Computed values

rhombohedral Ni3Se2 (10-11) deposited on orthorhombic PbZrO3 (001) / r²SCAN+rVV10 (remark: this method failed a lab check: work of separation) / work per unit area to separate the interface into two free surfaces: 0.86 J m⁻²
BaSeSO6 (space group R3), -0.8% (0001) biaxial strain / PET-OMAD-S+D3(BJ) (machine-learned potential) / lowest zone-center optical phonon frequency (negative if imaginary): 45.68 cm⁻¹